DFT results

Compound & Space group & Functional & Result \\
\hline
ZnPtSc & P$\bar{6}$2m & BEEF-vdW & volume 17.9 Å³/atom \\
Sc$_2$OCl$_3$ & C2/m & r2SCAN+rVV10 & energy above hull 15 meV/atom; cohesive energy 5.34 eV/atom; density 3.03 g/cm³ \\
Sc$_2$Te$_3$ & R$\bar{3}$ & HSE06 + spin-orbit coupling & undoped Seebeck coefficient with scattering by density of states (300 K) 882 μV/K; undoped Seebeck coefficient with scattering by density of states (600 K) 444 μV/K; undoped Seebeck coefficient with scattering by density of states (900 K) 304 μV/K \\
Zn$_2$Rh$_4$MnZr & P4/mmm & r2SCAN & quadrupole coupling size (Mn) 3.90 MHz; highest NQR line (Mn) 1.05 MHz; field gradient Vzz (Rh) -2.30 ×10²¹ V/m²; field gradient's asymmetry (Rh) 0.58 \\